* monoclinic CsNdP4O12 (P2_1): DFT-r2SCAN effective mass of electrons at an angle of 12° to [101] 0.56 m_e, conduction-band effective mass along the [10−1] axis 0.58 m_e, electron effective mass along b 0.58 m_e
* trigonal BiCrUO6 (P-31c): r2SCAN+U effective mass of electrons in the (001) plane 27 m_e